{"formula": "Sr2ZrSe4", "sg": "Pbam", "xc": "r2SCAN+rVV10", "volume of the conventional unit cell [Å³]": 394.0, "number of formula units Z": 2}